Computed values

Within DFT (r2SCAN), HfNb3In2 (space group P1) is found to have a unit cell volume of 236.1 Å³, a number of formula units Z of 2 and a volume per atom of 19.68 Å³. Within r²SCAN+rVV10, IrO(Se$_{2}$O$_{5}$)(SeO$_{3}$) (space group Cc) is found to have a unit cell volume (Z = 4) of 713.4 Å³.